| Compound | Symmetry | Functional | Result |
|---|---|---|---|
| tetragonal Ta2WNi | P4/mmm | GGA-PBEsol | volume of the unit cell 61.49 Å³; number of atoms in the cell 4 |
| rhombohedral HfNiSi4 | R-3m | r2SCAN meta-GGA | volume of the unit cell (hexagonal axes) 276.8 Å³; number of formula units Z 3 |
| BaSrPdGa | R3m | r2SCAN meta-GGA | unit-cell volume (hexagonal axes) 440.3 Å³; number of atoms in the cell 12 |
| monoclinic CmO(OH) | P21/m | r2SCAN meta-GGA | cell volume V 98.32 Å³; number of atoms in the cell 8 |